Computed values

hexagonal Zr6RuSi2 (zirconium ruthenium silicide) in No. 189 by PET-MAD-S 1.6 (machine-learned potential) → conventional cell volume 178.9 Å³, number of atoms in the cell 9
Pd5PbP in P4/mmm by DFT (r2SCAN) → unit-cell volume (7 atoms) 113.3 Å³
rhombohedral RbBiSTe in No. 160 by hybrid DFT (HSE06) → unit cell volume (hexagonal axes, 12 atoms) 402.5 Å³
hexagonal Y3IrAl3SnGe in No. 174 by MACE-MPA-0 (machine-learned potential) → conventional cell volume (Z = 1) 188.9 Å³, volume per atom 20.99 Å³